First-principles data

At the r2SCAN level, ScZrPt4Ga2 in P-6m2 shows a DOS at EF with SOC of 0.50 per eV per atom. According to r2SCAN, Pd2PtAgB in P4/mmm has a DOS at EF with SOC of 0.10 per eV per atom. According to r2SCAN, monoclinic Pd3Au8 in C2/m has a DOS at EF with SOC of 0.28 per eV per atom. At the r2SCAN level, tetragonal TiTaPdAu in P4mm shows a DOS at EF with SOC of 0.43 per eV per atom.